OPYZn in R-3m, Y on the Zn site | r2SCAN with HSE06 band edges | (−/2−) level relative to the valence band maximum 2.01 eV | (−/2−) level's depth below the conduction band minimum 0.04 eV
CaHfO$_{7}$Ti$_{2}$ in P-1, O-site N, site 2i at 0.07 0.22 0.79 | r2SCAN with HSE06 band edges (remark: further charges may be stable) | (3+/+) level relative to the valence band maximum 1.84 eV | (3+/+) level's depth below the conduction band minimum 2.79 eV | (+/−) level relative to the valence band maximum 1.95 eV | (+/−) level's depth below the conduction band minimum 2.68 eV
wurtzite GaN in P63mc, B on Ga's site next to interstitial Be | r2SCAN meta-GGA | (2+/0) level relative to the valence band maximum 2.28 eV
AgIn$_{5}$Se$_{8}$ in P-42m, In on the Se site, site 4n at 0.28 0.28 0.88 | r2SCAN+rVV10 with HSE06 band edges | (+/0) level relative to the valence band maximum 1.15 eV | (+/0) level's depth below the conduction band minimum 0.03 eV